Calculated properties

Compound  Space group  Method  Absorption cross section per unit volume of a small sphere in water from 400 to 700 nm [μm²/μm³]  Absorption cross section per unit volume of a small sphere in water from 700 to 1350 nm [μm²/μm³]
Ca2PdIn  R3m  r2SCAN+rVV10  30  7.9
BaMg2Ga4Al  R-3m  r2SCAN  9.2  2.4
barium platinum tin germanide BaPtSn₂Ge  #107  r2SCAN  14  5.6
barium gold sulfide Ba₂AuS  #59  r2SCAN+rVV10  4.7  25
Y3Ga  Immm  r2SCAN  17  6.6
iron nickel boride Fe₃NiB₂  #42  r2SCAN  13  4.9
MgIn₃Bi₂ intermetallic  #141  r2SCAN+rVV10  9.9  2.8
ScRh₃Al₂ intermetallic  #123  r2SCAN  17  6.0
HfRu₂Zn intermetallic  #123  r2SCAN  13  7.1
LaCu₂Au₄ intermetallic  #139  r2SCAN  22  4.6
BiPSc₄Se₂  #10  r2SCAN  14  10
CaCu₃Ga₄ intermetallic  #123  r2SCAN  17  2.5